DFT results

When TlHgCl3 in Pnma is calculated with r2SCAN+rVV10, the Tl phonon band center is 41 cm^-1, the Hg phonon band center is 65 cm^-1 and the Cl phonon band center is 143 cm^-1. We ran r2SCAN+rVV10 on Si(110) (Fd3̄m) on a SiC(110) (F4̄3m) substrate and found that its W_sep is 3.45 J/m², its minimum distance across the interface d_min is 1.88 Å and its dipole potential step across the interface is 0.14 eV. We ran r²SCAN on YCu₂Zn₃ in P6/mmm, hexagonal and found that its ε2^inter(0.5 eV) is 123, its ε2^inter(0.75 eV) is 47, its ε2^inter(1 eV) is 22, its ε2^inter(1.25 eV) is 18, its ε2^inter(1.5 eV) is 13 and its ε2^inter(2 eV) is 7.3. We ran r²SCAN on Ca₄BiPO in I4mm, tetragonal and found that its calculated minimum direct band gap is 1.58 eV and its calculated Eg (with SOC) is 1.01 eV. When Li₂WBr₆ in R3̄, rhombohedral is calculated with r2SCAN+U+rVV10, the valence band effective density of states Nv at 300 K is 1.8e+20 cm⁻³, the energy separation to the next valence band of the same spin is 0.30 eV and the energy separation between the spin-up and spin-down valence-band maxima is 0.57 eV. When ScCoGe in P4/nmm, tetragonal is calculated with r²SCAN, the volume-normalised absorption cross-section of a small spherical particle in water over 400–700 nm is 15 μm²/μm³ and the volume-normalised absorption cross-section of a small spherical particle in water over 700–1350 nm is 5.8 μm²/μm³. When Ga₄SiO₈ in C2/m, monoclinic (for T = 300 K) is calculated with r²SCAN, the cutoff frequency for 50% of the phonon heat transport is 86 cm^-1 and the cutoff frequency for 90% of the phonon heat transport is 228 cm^-1. When FeSnWO₆ in C2/c, monoclinic is calculated with r2SCAN+U, the E_form is -1.9 eV atom⁻¹. We ran PBEsol on Ti₂NiAl₃ in P3m1, trigonal and found that its N(E) within ~0.2 eV of EF is 0.759 states/eV per atom. When the Zn 2p core level of TaZn2 in P63/mmc (reference: zinc, in space group 194) is calculated with r²SCAN, the electron binding energy with the Fermi level taken as zero is 1021.22 eV, the BE shift is -0.58 eV, the initial-state core-level shift is -0.37 eV and the final-state part of the XPS binding energy shift is -0.22 eV. We ran r2SCAN with HSE06 band edges on Ba vacancy in Ba4La3F17 in P1 (site 1a at 0.04 0.63 0.79, in the growth that favours it most) (remark: further charges may be stable) and found that its formation energy with the Fermi level at midgap is -2.86 eV. When a MgCu2-type SrAl₂(111) slab in Fd3̄m, cubic (outermost layer half a layer of Al, subsurface Sr) is calculated with r²SCAN, the mean in-plane tensile surface stress is 0.9 N/m. We ran r2SCAN+U on LiCaMoF6 in P42nm and found that its distance to the convex hull is 24 meV per atom and its theoretical density is 3.54 g/cm³. We ran r²SCAN on La₂TaMoN₅ in P2₁, monoclinic and found that its absolute value of the nuclear quadrupole coupling constant of molybdenum is 4.56 MHz and its highest Mo NQR frequency is 1.28 MHz. We ran r2SCAN, against HSE06's band edges on a Geᵢ center in ordered In₁.₅Ga₀.₅O₃ in Ia3̄, cubic and found that its deepest defect level measured from the nearest band edge is 0.76 eV. We ran r²SCAN on MgCrRh₆ in P4/mmm, tetragonal and found that its largest spin magnetic moment in an atom-centered sphere is 2.57 μB. When HfZrNiS₄ in Cm, monoclinic (+1% equibiaxial strain in (001)) is calculated with WC (remark: doubtful: the gap is so narrow that the bands may be crossed or inverted), the calculated smallest direct gap is 0.103 eV. When CaGaF6 in Fm-3m is calculated with r²SCAN (remark: metallic, and in good metals electrons carry most of the heat), the bulk/shear modulus ratio is 4.01, the vl is 5.51 km s⁻¹, the speed of sound (transverse waves) is 2.38 km s⁻¹, the average sound velocity is 2.69 km s⁻¹, the Debye temperature θD is 308 K and the amorphous limit of the lattice thermal conductivity is 0.85 W/(m K). We ran r²SCAN on a ZrNi₂P₂(001) slab in I4/mmm, tetragonal (outermost layer half a layer of Zr, subsurface P) and found that its mean in-plane tensile surface stress is 0.3 N/m. When Li₁₇Mg₅Pd₇Ge₇Te₄ in R3m, rhombohedral (wavelength: 633, thickness: 10) is calculated with r2SCAN+rVV10, the plasma energy (minimum over polarisation directions) is 0.04 eV, the intermediate principal plasma energy normalized to the largest is 1, the spectral width of the transparent region above the lowest plasmon frequency is 0.19 eV, the R(633 nm) is 36 %, the −ε1/ε2 at 633 nm is 0.54 and the lightness in CIE L*a*b* colour space is 43. We ran r2SCAN with HSE06 band edges on a V_Si center in BeZnSi₂As₄ in I4̄, tetragonal (2b position, fractional coordinates 0, 0, 0.5) (remark: further charges may be stable) and found that its full width at half maximum of the emission band at 300 K for hole capture at charge -2 is 0.22 eV. We ran r²SCAN on CuVTe2 in P21/m and found that its partial DOS of Cu 3d states at EF per eV and Cu atom is 0.023, its partial DOS of V 3d states at EF per eV and V atom is 0.36, its partial DOS of Te 5s states at EF per eV and Te atom is 0.006 and its partial DOS of Te 5p states at EF per eV and Te atom is 0.064. We ran r²SCAN on TlSmW₂O₈ in C2/c, monoclinic and found that its avg. Bader vol. (Tl) is 25.8 Å³, its avg. Bader vol. (Sm) is 14.9 Å³, its avg. Bader vol. (W) is 9.2 Å³ and its avg. Bader vol. (O) is 13.2 Å³. We ran HSE06 on ZrOTe in P4/nmm, tetragonal and found that its calculated minimum direct band gap is 1.57 eV. We ran r2SCAN+rVV10 on Cs₂TeI₂Br₄ in I4/mmm, tetragonal and found that its distance to the convex hull is 8 meV per atom, its E_coh per atom is 2.58 eV atom⁻¹, its theoretical density is 4.60 g/cm³ and its formation energy E_f calculated with spin–orbit coupling (SOC) is -1.137 eV atom⁻¹. When BaYAgS₃ in Cmcm, orthorhombic is calculated with r²SCAN, the number of 4d electrons per silver atom in filled states is 9.8, the normalized first moment of the occupied Ag 4d projected density of states about the VBM is -3.77 eV, the number of 5p electrons per barium atom in filled states is 6.0, the normalized first moment of the occupied Ba 5p projected density of states about the VBM is -12.56 eV, the number of 4d electrons per yttrium atom in filled states is 1.8 and the number of 3p electrons per sulfur atom in filled states is 5.0. When a Ti_Al center in alpha-LiAlSi₂O₆ is calculated with r2SCAN with HSE06 band edges, the zero-phonon line for hole capture in charge state 0 is 4.14 eV, the lattice relaxation energy for hole capture by the 0 charge state is 1.25 eV, the average vibrational quantum for hole capture by a center of charge 0 is 91 meV, the lower bound on the Huang–Rhys factor S for hole capture in charge state 0 is 13.7, the classical energy barrier for hole capture by multiphonon emission at charge 0 is 1.67 eV and the PL peak position for radiative hole capture by the 0 charge state is 2.89 eV. We ran r2SCAN+rVV10 on AgAuTe2Se2 in P2/c and found that its number of 5p electrons per tellurium atom in filled states is 4.1, its mean energy of the filled tellurium 5p states measured from the Fermi level is -3.34 eV, its number of 4p electrons per selenium atom in filled states is 4.4 and its mean energy of the filled selenium 4p states measured from the Fermi level is -3.57 eV. When CoSn₂ in I4/mcm, tetragonal is calculated with r²SCAN, the root mean square atomic displacement (Co, ∥ c, 298 K) is 0.078 Å, the rms thermal displacement of Co atoms normal to the c axis at 298 K is 0.090 Å, the root mean square atomic displacement (Sn, ∥ c, 298 K) is 0.081 Å and the rms thermal displacement of Sn atoms normal to the c axis at 298 K is 0.077 Å. When PdZn5 in Pmmn is calculated with r²SCAN, the mean Bader charge on palladium atoms is -0.67 e and the mean Bader charge on zinc atoms is 0.13 e. When Y₂Zn₃ in Cmcm, orthorhombic is calculated with r²SCAN, the number of 4d electrons per yttrium atom in filled states is 2.5, the mean energy of the filled yttrium 4d states measured from the Fermi level is -1.62 eV, the number of 3d electrons per zinc atom in filled states is 9.9 and the mean energy of the filled zinc 3d states measured from the Fermi level is -7.21 eV. When Ba₃MgTiWO₉ in P6₃mc, hexagonal is calculated with r²SCAN, the elastic modulus c11 is 216 GPa, the elastic modulus c12 is 79.2 GPa, the elastic modulus c13 is 60.3 GPa, the elastic modulus c33 is 244 GPa and the elastic modulus c44 is 51.3 GPa.